VMoSe4 in No. 8; HSE06+D3(BJ); conventional cell volume 218.4 Å³; number of formula units Z 2; volume per atom 18.20 Å³
α-Ti; r²SCAN+D4; cell volume V 34.44 Å³; number of atoms in the cell 2
EuFe2AsN in No. 63; r2SCAN; unit cell volume (20 atoms) 297.4 Å³
Sc3SN2 in Immm; PBEsol; cell volume 157.6 Å³; number of formula units Z 2